[r2SCAN meta-GGA] NbTc4Si3 (I4/mcm): volume per atom = 14 Å³ per atom
[r²SCAN+U] weberite-type Ag2NiCrF7 (Imma): volume per atom = 13 Å³ per atom